- CaAu2 (P6/mmm): DFT (r2SCAN) absorptive part of the interband relative permittivity at 3 eV 8.9, absorptive part of the interband relative permittivity at 5 eV 4.3
- Sc4MgRhGa2 (R-3m): DFT (r2SCAN) absorptive part of the interband relative permittivity at 3 eV 12, absorptive part of the interband relative permittivity at 5 eV 9.4